Compound, Space group, System, Method, Remark, Result, measured
AgMoO2(PO4), #14, "Cl substituting for O, site 4e at 0.04 0.16 0.76", r²SCAN with HSE06 band edges, -, "zero-phonon line for hole capture in charge state 0 1.91 eV; relaxation energy E_rel (hole capture, initial charge 0) 0.72 eV; mean phonon energy ħω for hole capture at q = 0 82 meV; classical barrier ΔEb for non-radiative hole capture in the 0 charge state 0.49 eV; emission maximum assuming radiative hole capture by a center of charge 0 1.19 eV; emission bandwidth at 300 K for hole capture by a center of charge 0 0.60 eV", -
Fe2CoNiGe8, Immm, +0.8% biaxial strain in the (010) plane, PBEsol, -, maximum distance from Ni to its first-shell neighbors 2.350 angstrom; strain perpendicular to the (010) plane -0.188 %, -
Li2PbGeS4, #121, "temperature: 600, bands: hse06, carriers: holes, doping: 19", "strained cells' levels (r²SCAN, without spin-orbit coupling)", -, hole deformation potential 0.9 eV, -
Ca2CoAgN, #123, -, r²SCAN, -, Im ε_inter at ħω = 3 eV 10; Im ε_inter at ħω = 5 eV 3.6, -
3R-WS2, #160, +4.5% shear strain between [1-100] and [11-20], r²SCAN+D3(BJ), -, energy relative to the unstrained structure 11.24 meV per atom; shear stress 4.443 GPa, -
Sr2Ni2As2N, #12, -, r²SCAN, -, per-atom electron population of the occupied N(2p) states 4.5; N 2p-band center vs. EF (occupied states) -4.04 eV, -
hexagonal SrPd5(11-21)/orthorhombic AlGaN2(010) [wurtzite (10-10)] contact, -, -, r²SCAN+rVV10 with HSE06 band edges, this method failed a lab check: a barrier's change between two metals on one substrate, n-SBH 2.48 eV; p-SBH 1.91 eV, -
RbZn2(BO3)Cl2, #155, p-type transport, r²SCAN with spin–orbit coupling, -, thermoelectric power at 600 K and a carrier density of 1e+18 cm⁻³ 732 μV/K; thermoelectric power at 600 K and a carrier density of 1e+19 cm⁻³ 534 μV/K; thermoelectric power at 600 K and a carrier density of 1e+20 cm⁻³ 336 μV/K; thermoelectric power at 600 K and a carrier density of 1e+21 cm⁻³ 139 μV/K, -
K3Sc2UTe6, #12, -, HSE06, -, theoretical E_gap 1.28 eV, -
cubic Lu2O3(100) on an orthorhombic ScAlN2(010) [wurtzite (10-10)] substrate, -, -, r²SCAN+rVV10, -, work of separation per unit area 1.99 J/m²; smallest cross-interface atomic separation 2.00 angstrom; interface dipole potential -0.467 eV, -
Al11O15N, #1, -, r²SCAN, signs depend on the cell's orientation, electronic EO coefficient r12^el 0.06 pm/V; electronic EO coefficient r33^el 0.08 pm/V; electronic EO coefficient r61^el 0.06 pm/V; electronic EO coefficient r43^el -0.04 pm/V; electronic EO coefficient r22^el 0.02 pm/V; electronic EO coefficient r51^el -0.02 pm/V, -
Rb2Na(CO3)2, R-3m, -, r²SCAN, -, mean Bader basin volume V_Bader of Rb 24.1 Å3; mean Bader basin volume V_Bader of Na 8.4 Å3; mean Bader basin volume V_Bader of C 3.1 Å3; mean Bader basin volume V_Bader of O 16.4 Å3, -
Rb2PdF6, Fm-3m, S on F's site, r²SCAN with HSE06 band edges, -, emission bandwidth at 300 K for hole capture by a center of charge -1 0.44 eV, -
BiSb, #166, -, r²SCAN+rVV10, -, spectral reflectance R(λ) at 450 nm 79 %; spectral reflectance R(λ) at 550 nm 76 %; spectral reflectance R(λ) at 633 nm 70 %; spectral reflectance R(λ) at 650 nm 69 %, -
LaRh2Cu4, #139, -, r²SCAN, -, magnetisation μ0M 0.14 T; spin polarisation at the Fermi level -21 %, -
Sn0.45Si0.29Ga0.26Ox glass, -, -, r²SCAN+rVV10, a learned potential made the glass, ρ 4.83 g/cm^3, -
LiPbSeI, #160, -, rMS-RPBEl, -, me* 0.36 m_e, -
MgMnV2O6, Cm, -, r²SCAN+U, -, bulk modulus 132 GPa, -
tantalum-oxygen glass (28.6 at.% Ta and 71.4 at.% O), -, "Sn substituting for Ta, mean over sites", HSE06, this method missed its lab check; a learned potential made the glass; only 1 of 6 sites gave a value, "Et − EV, vertical transition -1 → 0 0.02 eV; vertical trap depth below the conduction band edge for q = -1 → 0 4.83 eV", -
AgSeO3, #12, -, HSE06, -, theoretical electronic band gap of a single layer 1.59 eV, -
Bi3RuO7, #20, -, HSE06, -, theoretical lowest direct bandgap 1.04 eV; theoretical band gap including spin-orbit coupling 0.94 eV, -
NbWCoAl6, #3, -, r²SCAN, -, volume 14.9 Å3/atom, -
Ga2AlCrO6, R3, -, r²SCAN+U, -, ⟨μ_spin(Cr)⟩ including induced moments 3 Bohr magnetons, -
Mn2As, #129, -, MS-B86bl, -, DOS within ~0.2 eV of EF 0.530 states/eV per atom; DOS spin polarization near EF -19.73 %; largest atomic spin magnetic moment 3.286 Bohr magnetons, "ordered moment 3.7 μB (Cu2Sb (C38) type, for Mn, 298 K, A site, neutron diffraction)"